First-principles data

PBEsol gives B2 TiZn (space group Pm-3m) a unit cell volume (2 atoms) of 29.77 Å³ and a volume per atom of 14.89 Å³.
rev-vdW-DF2 predicts that MoSTe (space group P-3m1) has a volume of the unit cell of 128.5 Å³ and a number of formula units Z of 2.
Stillinger-Weber (force field) predicts that HgZn4S2Te3 (space group Cm, no. 8) has a unit cell volume of 515.3 Å³ and a number of formula units Z of 2.
r²SCANh predicts that Ca16SnGe15N32 (space group I-4, no. 82) has a unit cell volume of 1693 Å³ and a number of formula units Z of 2.
r2SCAN gives Ge2RuI6 (space group C2/m) a volume of the conventional unit cell of 652.3 Å³ and a number of atoms in the cell of 18.
LDA predicts that ZrTiWC (space group P-6m2, no. 187) has a unit cell volume (Z = 2) of 114.1 Å³ and a volume per atom of 14.27 Å³.
rev-vdW-DF2 gives carborundum (space group P6_3/mmc, no. 194) a unit cell volume of 58.21 Å³ and a number of formula units Z of 2.
PBEsol gives Mn4GaAlC2 (space group P-6m2, no. 187) a cell volume V of 85.02 Å³, a number of formula units Z of 1 and a volume per atom of 10.63 Å³.
PBEsol gives AgGaSe2 (space group Cm) a unit cell volume of 199.5 Å³ and a number of formula units Z of 2.
PBE gives NaLiO (space group P63/mmc) a unit-cell volume (6 atoms) of 65.64 Å³ and a volume per atom of 10.94 Å³.
r²SCAN+rVV10 gives NaAgSc2O4 (space group P6_3/mmc, no. 194) a unit cell volume of 200.6 Å³ and a number of atoms in the cell of 16.
r2SCAN gives YScAl6 (space group P4/mmm, no. 123) a cell volume V of 144.4 Å³, a number of formula units Z of 1 and a volume per atom of 18.05 Å³.
HISS gives Fe3Ge (space group Fm-3m, no. 225) (remark: doubtful: the run may have ended in a false, metastable or unconverged electronic or spin state) a volume of the conventional unit cell (Z = 4) of 203.7 Å³ and a volume per atom of 12.73 Å³.
r²SCAN+rVV10 predicts that Cs2HgAsI6 (space group Fm-3m, no. 225) has a unit-cell volume of 1655 Å³ and a number of atoms in the cell of 40.
r²SCAN+rVV10 predicts that Ti3AlC (space group Pm-3m) has a unit-cell volume of 71.97 Å³, a number of formula units Z of 1 and a volume per atom of 14.39 Å³.
PET-OMat-S (machine-learned potential) gives Co9InSn2 (space group P4/mmm, no. 123) a unit cell volume of 157.3 Å³ and a number of formula units Z of 1.
r2SCAN gives RuCuZn4 (space group Amm2, no. 38) a unit-cell volume of 159.0 Å³ and a number of formula units Z of 2.
SevenNet-0 (machine-learned potential) gives tungstic oxide (space group Pbcn, no. 60) a conventional cell volume (32 atoms) of 461.0 Å³ and a volume per atom of 14.40 Å³.
r2SCAN predicts that RhRuNbO6 (space group P-31c, no. 163) has a unit cell volume of 192.8 Å³, a number of formula units Z of 2 and a volume per atom of 10.71 Å³.
r2SCAN predicts that TiTa2Cu (space group P4mm) has a unit cell volume of 64.94 Å³ and a number of formula units Z of 1.
PBE+U gives Mg2CoO3F (space group Pnma, no. 62) a unit cell volume of 344.4 Å³ and a number of formula units Z of 4.
PBE gives V5Mo3CrSn (space group Cm) a unit cell volume (Z = 2) of 291.8 Å³.
PBE gives CdSiN2 (space group R3m, no. 160) a conventional cell volume (hexagonal axes, 12 atoms) of 150.6 Å³.
r²SCAN+U gives Ca2Fe2Mo3O9 (space group Cm, no. 8) a cell volume of 369.3 Å³ and a number of formula units Z of 2.
r2SCAN predicts that CaPdSi2 (space group Immm, no. 71) has a unit cell volume of 585.9 Å³, a number of atoms in the cell of 32 and a volume per atom of 18.31 Å³.
r2SCAN gives PtAu (space group R-3m, no. 166) a conventional cell volume (hexagonal axes) of 97.79 Å³ and a number of atoms in the cell of 6.
PET-OMat-S (machine-learned potential) predicts that V8NiPd2Pt (space group C2/m, no. 12) has a unit cell volume (24 atoms) of 327.4 Å³ and a volume per atom of 13.64 Å³.
r²SCAN+rVV10 predicts that MnTaTe4 (space group P-3m1, no. 164) has a cell volume (6 atoms) of 163.9 Å³.
r2SCAN predicts that Cd2AlTaO6 (space group P21/c) has a unit cell volume (20 atoms) of 217.6 Å³.
rVV10 predicts that Pt2TaS6 (space group C2/m) has a unit cell volume (18 atoms) of 372.0 Å³.
PBE gives Pd2Ni2SiGe3 (space group Pm, no. 6) a unit-cell volume of 118.6 Å³ and a number of formula units Z of 1.
HSE06 predicts that hafnium carbodiimide (space group Pbcn, no. 60) has a volume of the conventional unit cell of 462.0 Å³ and a number of atoms in the cell of 28.